Crystal; Space group; Method; Result
Sr3Mn2VO9; P2/c; r²SCAN+U; "single-crystal elastic constant C11 319 GPa; single-crystal elastic constant C12 71.7 GPa; single-crystal elastic constant C13 88.4 GPa; single-crystal elastic constant C22 263 GPa; single-crystal elastic constant C23 91.2 GPa; single-crystal elastic constant C33 324 GPa"
vanadium ditelluride; C2/m, monoclinic; r²SCAN+rVV10; single-crystal elastic constant C46 6.3 GPa
V4O9; C2/m, monoclinic; r²SCAN+U; "single-crystal elastic constant C44 23.9 GPa; single-crystal elastic constant C55 32.6 GPa; single-crystal elastic constant C66 63.0 GPa; single-crystal elastic constant C15 -1.6 GPa; single-crystal elastic constant C25 -4.1 GPa; single-crystal elastic constant C35 -0.7 GPa"
La6Cu6O17; C2/m, monoclinic; r2SCAN; "single-crystal elastic constant C11 190 GPa; single-crystal elastic constant C12 89.3 GPa; single-crystal elastic constant C13 83.9 GPa; single-crystal elastic constant C22 231 GPa; single-crystal elastic constant C23 89.7 GPa; single-crystal elastic constant C33 201 GPa"
Ba2MnS4; Pnma, orthorhombic; r²SCAN+rVV10; "single-crystal elastic constant C11 85.3 GPa; single-crystal elastic constant C12 32.4 GPa; single-crystal elastic constant C13 31.4 GPa; single-crystal elastic constant C22 76.2 GPa; single-crystal elastic constant C23 22.5 GPa; single-crystal elastic constant C33 60.6 GPa"
BaLa2Co; P-3m1, trigonal; r2SCAN; "single-crystal elastic constant C11 40.7 GPa; single-crystal elastic constant C12 22.2 GPa; single-crystal elastic constant C13 11.0 GPa; single-crystal elastic constant C33 28.0 GPa; single-crystal elastic constant C44 9.5 GPa; single-crystal elastic constant C14 -5.6 GPa"
Ca2WO5; P21/c, monoclinic; r2SCAN; "single-crystal elastic constant C11 288 GPa; single-crystal elastic constant C12 71.3 GPa; single-crystal elastic constant C13 58.4 GPa; single-crystal elastic constant C22 222 GPa; single-crystal elastic constant C23 65.1 GPa; single-crystal elastic constant C33 225 GPa"
ordered Ta0.5Nb0.5VO3; R3, rhombohedral; r²SCAN+U; "single-crystal elastic constant C11 250 GPa; single-crystal elastic constant C12 122 GPa; single-crystal elastic constant C13 156 GPa; single-crystal elastic constant C33 264 GPa; single-crystal elastic constant C44 105 GPa; single-crystal elastic constant C14 -25.5 GPa"
SrHg3; P63/mmc, hexagonal; r2SCAN; "single-crystal elastic constant C11 43.5 GPa; single-crystal elastic constant C12 31.9 GPa; single-crystal elastic constant C13 30.3 GPa; single-crystal elastic constant C33 62.0 GPa; single-crystal elastic constant C44 11.5 GPa"
Mg2CrSbO6; P21/m, monoclinic; r²SCAN+U; "single-crystal elastic constant C44 83.9 GPa; single-crystal elastic constant C55 104 GPa; single-crystal elastic constant C66 93.5 GPa; single-crystal elastic constant C15 0.7 GPa; single-crystal elastic constant C25 -3.2 GPa; single-crystal elastic constant C35 5.8 GPa"
titanium; Fmmm, orthorhombic; r2SCAN; "single-crystal elastic constant C44 7.1 GPa; single-crystal elastic constant C55 56.2 GPa; single-crystal elastic constant C66 51.6 GPa"
Sc3Ru2Ga4; C2/m, monoclinic; r2SCAN; "single-crystal elastic constant C44 58.2 GPa; single-crystal elastic constant C55 86.8 GPa; single-crystal elastic constant C66 58.7 GPa; single-crystal elastic constant C15 -10.9 GPa; single-crystal elastic constant C25 -25.2 GPa; single-crystal elastic constant C35 -23.9 GPa"
C4H11NO2; P21/c, monoclinic; r²SCAN+rVV10; single-crystal elastic constant C46 -0.7 GPa
Fe6OF11; Amm2, orthorhombic; r²SCAN+U; "single-crystal elastic constant C44 15.7 GPa; single-crystal elastic constant C55 22.3 GPa; single-crystal elastic constant C66 40.7 GPa"
Cu6TaVTe8; P-4m2, tetragonal; r²SCAN+rVV10 and r²SCAN; "single-crystal elastic constant C11 69.9 GPa; single-crystal elastic constant C12 20.8 GPa; single-crystal elastic constant C13 22.7 GPa; single-crystal elastic constant C33 67.7 GPa; single-crystal elastic constant C44 24.2 GPa; single-crystal elastic constant C66 22.3 GPa"
La4Pd5Cu2; P2/m, monoclinic; r2SCAN; "single-crystal elastic constant C44 26.7 GPa; single-crystal elastic constant C55 22.4 GPa; single-crystal elastic constant C66 24.4 GPa; single-crystal elastic constant C15 -10.0 GPa; single-crystal elastic constant C25 1.7 GPa; single-crystal elastic constant C35 -4.2 GPa"
Sc4Mg5In; C2/m, monoclinic; r2SCAN; "single-crystal elastic constant C44 15.9 GPa; single-crystal elastic constant C55 49.4 GPa; single-crystal elastic constant C66 54.0 GPa; single-crystal elastic constant C15 23.3 GPa; single-crystal elastic constant C25 -15.2 GPa; single-crystal elastic constant C35 -5.8 GPa"
Y2TaPt9; P4/mmm, tetragonal; r2SCAN; "single-crystal elastic constant C11 304 GPa; single-crystal elastic constant C12 169 GPa; single-crystal elastic constant C13 163 GPa; single-crystal elastic constant C33 297 GPa; single-crystal elastic constant C44 109 GPa; single-crystal elastic constant C66 115 GPa"
Ba2AlSiP; P21/m, monoclinic; r²SCAN+rVV10; single-crystal elastic constant C46 -2.9 GPa
metanatrolite (Na2Al2Si3O10); C2, monoclinic; r2SCAN; "single-crystal elastic constant C11 64.9 GPa; single-crystal elastic constant C12 23.3 GPa; single-crystal elastic constant C13 31.5 GPa; single-crystal elastic constant C22 117 GPa; single-crystal elastic constant C23 19.3 GPa; single-crystal elastic constant C33 72.3 GPa"
BiCoO(AsO4); P-1, triclinic; r²SCAN+U; "single-crystal elastic constant C11 125 GPa; single-crystal elastic constant C12 48.6 GPa; single-crystal elastic constant C13 45.5 GPa; single-crystal elastic constant C22 116 GPa; single-crystal elastic constant C23 42.4 GPa; single-crystal elastic constant C33 135 GPa"
LiMnO(AsO4); P-1, triclinic; r²SCAN+U; "single-crystal elastic constant C11 204 GPa; single-crystal elastic constant C12 55.8 GPa; single-crystal elastic constant C13 51.0 GPa; single-crystal elastic constant C22 200 GPa; single-crystal elastic constant C23 74.8 GPa; single-crystal elastic constant C33 252 GPa"
barium ferrate; Pnma, orthorhombic; r²SCAN+U; "single-crystal elastic constant C11 94.3 GPa; single-crystal elastic constant C12 50.1 GPa; single-crystal elastic constant C13 37.3 GPa; single-crystal elastic constant C22 78.1 GPa; single-crystal elastic constant C23 29.8 GPa; single-crystal elastic constant C33 100 GPa"
Er7Au2Te2; C2/m, monoclinic; r2SCAN; single-crystal elastic constant C46 3.3 GPa
Cs3InBi2; Ibam, orthorhombic; r²SCAN+rVV10; "single-crystal elastic constant C11 14.6 GPa; single-crystal elastic constant C12 8.2 GPa; single-crystal elastic constant C13 4.2 GPa; single-crystal elastic constant C22 23.1 GPa; single-crystal elastic constant C23 8.6 GPa; single-crystal elastic constant C33 27.0 GPa"
CaPt3Si2; C2/m, monoclinic; r2SCAN; "single-crystal elastic constant C44 75.9 GPa; single-crystal elastic constant C55 55.3 GPa; single-crystal elastic constant C66 71.2 GPa; single-crystal elastic constant C15 9.9 GPa; single-crystal elastic constant C25 -4.6 GPa; single-crystal elastic constant C35 -18.8 GPa"
ScRh4ZnIn2; P4/mmm; r2SCAN; "single-crystal elastic constant C11 282 GPa; single-crystal elastic constant C12 105 GPa; single-crystal elastic constant C13 131 GPa; single-crystal elastic constant C33 260 GPa; single-crystal elastic constant C44 86.4 GPa; single-crystal elastic constant C66 69.3 GPa"
SrPd2Al8; C2/m; r2SCAN; single-crystal elastic constant C46 -20.1 GPa
Ba2Ge5Si3O18; P-6; r2SCAN; "single-crystal elastic constant C11 197 GPa; single-crystal elastic constant C12 71.9 GPa; single-crystal elastic constant C13 89.3 GPa; single-crystal elastic constant C33 245 GPa; single-crystal elastic constant C44 56.6 GPa"
Ba3Ga3N5; P-1, triclinic; r2SCAN; "single-crystal elastic constant C11 150 GPa; single-crystal elastic constant C12 61.4 GPa; single-crystal elastic constant C13 54.3 GPa; single-crystal elastic constant C22 155 GPa; single-crystal elastic constant C23 78.4 GPa; single-crystal elastic constant C33 148 GPa"
CuGaSeS; Cc, monoclinic; r2SCAN; "single-crystal elastic constant C11 132 GPa; single-crystal elastic constant C12 35.5 GPa; single-crystal elastic constant C13 62.9 GPa; single-crystal elastic constant C22 132 GPa; single-crystal elastic constant C23 63.0 GPa; single-crystal elastic constant C33 107 GPa"
Sc2NiCu; P4/mmm; r2SCAN; "single-crystal elastic constant C11 167 GPa; single-crystal elastic constant C12 71.7 GPa; single-crystal elastic constant C13 80.0 GPa; single-crystal elastic constant C33 158 GPa; single-crystal elastic constant C44 48.9 GPa; single-crystal elastic constant C66 39.6 GPa"